Simulation summary

Compound & Space group & Case & Functional & Remark & Result \\
\hline
BiGaCrO5 & C2/c, #15 & - & r2SCAN+U & - & N(EF) with SOC 0.17 per eV per atom \\
MgCdSn2O6 & R3, #146 & temperature: 300, bands: hse06, carriers: electrons, doping: 19 & phonons at Γ and the response to a field (r2SCAN) & - & εs (AMSET input) 11.0; polar phonon effective energy ħω_eff 64 meV \\
ZrSSe & C2/m, #12 & - & r2SCAN+rVV10 & - & E_form -1.71 eV/atom \\
meyerhofferite (CaB3O3(OH)5·H2O) & - & (212)-oriented surface, top layer H, then OH (out of BO3H3), CaOH2 (out of CaBO3H2), half a plane of O, H, half a plane of O, BO2 (out of CaBO3H2), BO, BO3H3, 2 H, BO2H2 (out of BO3H3), BO, CaBO3H2, 2 O and H, from the bulk band edges & r2SCAN+rVV10 & - & valence band maximum below the vacuum level 6.21 eV \\
TlSbP2Se6 & P21, #4 & Tl monovacancy, optimal growth conditions for forming the defect & r2SCAN+rVV10 with HSE06 band edges & further charges may be stable & charge-state -1 formation energy (EF at the VB maximum) 1.09 eV \\
SrCaMgAsP & Cmc21, #36 & - & r2SCAN+rVV10 & - & rms vibrational amplitude of Mg in the a direction at 298 K 0.087 Å; √⟨u_b²⟩ of Mg at 298 K 0.096 Å; √⟨u_c²⟩ of Mg at 298 K 0.107 Å; rms vibrational amplitude of As in the a direction at 298 K 0.079 Å; √⟨u_b²⟩ of As at 298 K 0.089 Å; √⟨u_c²⟩ of As at 298 K 0.117 Å \\
Ag3CuS2 & P1, #1 & - & r2SCAN shifted to the HSE06 gap & - & computed onset–gap separation (E_onset − E_gap) 0.60 eV; threshold energy for direct absorption of 10 per micrometer 2.60 eV; α at 589 nm (direct transitions only) 1.6 per μm; η_max of an ideal 0.5 μm thick solar cell (direct transitions only) 13.8 % \\
FeAl2B2 & P4/mbm & - & DFT-PBEsol & - & S-wave velocity of the polycrystalline material 5.398 km/s; θD from the mean sound velocity 842.2 K \\
NaErSe2 & R-3m, #166 & calculated at 600 K & DFT (r2SCAN) & - & 50% thermal conductivity accumulation frequency at 100 nm grain size 66 cm^-1; 90% thermal conductivity accumulation frequency at 100 nm grain size 138 cm^-1 \\
zinc-blende CdTe & F-43m & As on Te's site next to interstitial H & DFT (r2SCAN) & - & association energy (As_Te (q = -1) + H_i (q = +1) -> (As_Te-H_i) (q = 0), energy released on pairing) 1.11 eV \\
LiCuSiS3 & P1, #1 & 1:1 superlattice & SevenNet-0 (machine-learned potential) & - & θD from the mean sound velocity 324.3 K \\
BaIr4In12 & Im-3m, #229 & - & DFT (r2SCAN) & - & minimum Ir–In interatomic distance 2.58 Å; minimum Ba–In interatomic distance 3.78 Å \\
Fe2Pd8Te & C2/m, #12 & - & DFT (r2SCAN) & - & absolute local spin moment on Fe including SOC 3.51 Bohr magnetons; total spin magnetic moment with spin-orbit coupling 8.36 μB per formula unit \\
CaO2 & C2/c, #15 & H interstitial & r2SCAN with HSE06 band edges & - & (1+/0) defect level above the top of the valence band 1.15 eV; (1+/0) defect level below the bottom of the conduction band 4.15 eV; (0/1-) defect level above the top of the valence band 1.64 eV; (0/1-) defect level below the bottom of the conduction band 3.67 eV \\
Na5Pr4Ge4O16F & I-4, #82 & - & DFT (r2SCAN) & - & shear elastic modulus 37.6 GPa; Young's modulus of elasticity 98.7 GPa; ν 0.31; density 4.92 g/cm^3; K 88.4 GPa; universal anisotropy index A^U 0.10 \\
Ni4Cu3Ga2 & P-3m1, #164 & - & DFT (r2SCAN) & - & plasma energy ħω_p 5.21 eV; rms band velocity at the Fermi level 6.63 ×10⁵ m/s; product of resistivity and mean free path 12.3 ×10⁻¹⁶ Ω m²; min. plasma freq. 3.50 eV; largest principal plasma frequency 5.88 eV; resistivity × MFP along the best axis 9.79 ×10⁻¹⁶ Ω m² \\